Computed values

Li4RhH4 (I4/m), reaction: uptake_Li / the RPA on a reaction (on r2SCAN's orbitals) / energy given off on taking up solid Li by the RPA: 0.38 eV per Li atom